First-principles data

- LuGaCl6 (space group C2), on the lattice of InGaCl6: HSE06+BSE (remark: doubtful) lowest direct exciton binding energy 1.490 eV, lowest bright exciton energy 3.978 eV, strong-absorption onset (α = 10 μm⁻¹) 3.860 eV, reflectance at 589 nm 10.09 %, refractive index at 589 nm 1.931
- Rb2NaInF6 (space group I4/m), +1.2% biaxial strain in the (110) plane: HSE06+BSE lowest direct exciton binding energy 2.155 eV, lowest bright exciton energy 5.968 eV, real part of the complex refractive index at 589 nm with excitonic effects 1.518
- r-boron nitride, at 1.5 GPa: HSE06+BSE lowest direct exciton binding energy 0.793 eV, lowest bright exciton energy 5.240 eV, real part of the complex refractive index at 589 nm with excitonic effects 2.229; vs measured: BN (hexagonal, P63/mmc) at ambient pressure: exciton binding energy = 130 meV, or 0.13 eV; BN (phase not stated) at ambient pressure: refractive index = 2.1 (long-wavelength electronic limit)
- SiO2 (space group Cc): HSE06+BSE lowest direct exciton binding energy 1.303 eV, real part of the complex refractive index at 589 nm with excitonic effects 1.538; vs measured: refractive index = 1.47 (tridymite, at 589 nm, average over directions); SiO2 (α-quartz, P3121): exciton binding energy = 0.6 eV (single crystal, approximate, absorption edge minus first exciton peak)
- anhydrite (calcium sulphate) (space group Cmcm), uniaxial [100] strain of -1.6%: HSE06+BSE lowest direct exciton binding energy 1.496 eV, lowest bright exciton energy 7.308 eV, real part of the complex refractive index at 589 nm with excitonic effects 1.713; vs measured: unstrained CaSO4 (anhydrite, Cmcm): refractive index = 1.59 (powder, pigment, mean index)
- CdH12TeO9 (space group R3), at 4.5 GPa: HSE06+BSE lowest direct exciton binding energy 1.583 eV, lowest bright exciton energy 4.399 eV, real part of the complex refractive index at 589 nm with excitonic effects 1.777
- silver tricyanomethanide (space group Ima2): HSE06+BSE lowest direct exciton binding energy 1.706 eV, lowest bright exciton energy 4.021 eV, real part of the complex refractive index at 589 nm with excitonic effects 2.082
- lithium metaaluminate (space group I4̄2d): HSE06+BSE lowest direct exciton binding energy 0.969 eV, lowest bright exciton energy 6.201 eV, real part of the complex refractive index at 589 nm with excitonic effects 1.728; vs measured: LiAlO2 (phase not stated): refractive index = 1.624 (at 589 nm, in the basal plane)
- BaB₂O₃F₂ (space group P31m), lattice fixed to that of PbB₂O₃F₂: HSE06+BSE lowest direct exciton binding energy 1.158 eV, lowest bright exciton energy 8.770 eV, real part of the complex refractive index at 589 nm with excitonic effects 1.759
- Li2ScTlS2Se2 (space group P1): HSE06+BSE lowest direct exciton binding energy 0.430 eV, lowest bright exciton energy 2.412 eV
- hexagonal LiO (space group P63/mmc), +1.6% biaxial strain in the (0001) plane, other dimensions held: HSE06+BSE lowest direct exciton binding energy 2.569 eV, lowest bright exciton energy 3.584 eV
- silver tetracyanoborate (space group P4̄3m), -1.6% (001) biaxial strain: HSE06+BSE lowest direct exciton binding energy 1.891 eV, lowest bright exciton energy 4.328 eV, strong-absorption onset (α = 10 μm⁻¹) 4.210 eV, reflectance at 589 nm 6.179 %, refractive index at 589 nm 1.662
- CIAs (space group Pmmn): HSE06+BSE lowest direct exciton binding energy 2.271 eV, lowest bright exciton energy 2.822 eV
- ferroelectric LN, -1% (112̄0) biaxial strain: G0W0+BSE lowest direct exciton binding energy 0.657 eV, lowest bright exciton energy 5.203 eV, real part of the complex refractive index at 589 nm with excitonic effects 2.283; vs measured: unstrained LiNbO3 (R3c): refractive index = 2.21 (at 1550 nm)
- SnTl₂F₂Cl₄ (space group C2/m), biaxially strained by +2% in the (001) plane, cell otherwise fixed: HSE06+BSE lowest direct exciton binding energy 1.073 eV, lowest bright exciton energy 3.715 eV, real part of the complex refractive index at 589 nm with excitonic effects 2.094
- ordered Hf₀.₅Zr₀.₅O₂ (space group I4̄m2), at 7.5 GPa: HSE06+BSE lowest direct exciton binding energy 0.574 eV, lowest bright exciton energy 5.195 eV, real part of the complex refractive index at 589 nm with excitonic effects 2.140
- Li₅HCl₄ (space group I4/mmm), uniaxial [110] strain of +2%: HSE06+BSE lowest direct exciton binding energy 1.135 eV, lowest bright exciton energy 4.679 eV, real part of the complex refractive index at 589 nm with excitonic effects 1.909
- Ga₂BaB₂O₇ (space group R32): HSE06+BSE lowest direct exciton binding energy 1.382 eV, lowest bright exciton energy 4.386 eV, real part of the complex refractive index at 589 nm with excitonic effects 1.694
- ZrBaAs₂O₈ (space group P3̄): HSE06+BSE lowest direct exciton binding energy 1.086 eV, lowest bright exciton energy 4.876 eV, real part of the complex refractive index at 589 nm with excitonic effects 1.890
- tetrafluoromethane phase II: HSE06+BSE lowest direct exciton binding energy 3.401 eV, lowest bright exciton energy 9.605 eV, real part of the complex refractive index at 589 nm with excitonic effects 1.340
- GaScF₆ (space group R3̄): G0W0+BSE lowest direct exciton binding energy 2.668 eV, lowest bright exciton energy 9.009 eV, real part of the complex refractive index at 589 nm with excitonic effects 1.468
- ordered Hf₀.₅Ti₀.₅GeO₄ (space group Imm2): HSE06+BSE lowest direct exciton binding energy 0.533 eV, real part of the complex refractive index at 589 nm with excitonic effects 2.197
- strontium titanium oxide (space group P2₁/m): HSE06+BSE lowest direct exciton binding energy 1.849 eV, lowest bright exciton energy 4.318 eV, real part of the complex refractive index at 589 nm with excitonic effects 1.948; vs measured: SrTiO3 (Pm-3m): refractive index = 2.49 (average index)
- Ba2GaVO6 (space group Fm-3m): G0W0+BSE lowest direct exciton binding energy 0.779 eV
- BaSO3 (space group P21/m): HSE06+BSE lowest direct exciton binding energy 1.259 eV, lowest bright exciton energy 4.670 eV, real part of the complex refractive index at 589 nm with excitonic effects 1.835